First-principles data

Sc2IrAuC (No. 123) | DFT-r2SCAN | permittivity at 633 nm (ε1) 0.06 | permittivity at 633 nm (ε2) 14
Sm2Ru2O7 (Fd-3m) | DFT-r2SCAN | Curie Weiss temperature without 4f moments -490 K
TaRhNi4 (No. 216), +1.5% biaxial strain in the (001) plane | DFT-PBEsol | calculated band gap 0.00 eV
C4H6O2S2 (No. 2) | r2SCAN+D3(BJ) | formation energy -0.41 eV/atom
Sr4Ni8GaSiGe2 (Pm) | PET-OMat-S (machine-learned potential) | volume 19.2 Å³/atom
non-crystalline Hf30.3Ti3O66.7 | r2SCAN+rVV10 (remark: a learned potential made the glass) | density 8.885 g/cm³ | Young's modulus 150.444 GPa | mean coordination of the cations 6.273 | mean bond length 2.086 Å | formation energy -3.689 eV/atom
C20H28Cd3N2O20 (No. 2) | r2SCAN+rVV10 shifted to the HSE06 gap | onset of direct absorption at 1 per μm 4.15 eV | calculated onset above band gap 0.07 eV | onset of direct absorption at 10 per μm 4.30 eV | direct absorption at 589 nm 0.00 per μm | efficiency of an ideal solar cell 0.5 μm thick by direct absorption 0.0 %
Au6Ag5Cu (No. 71) | DFT-PBEsol | density of states within about 0.4 eV of the Fermi level 0.266 states/eV per atom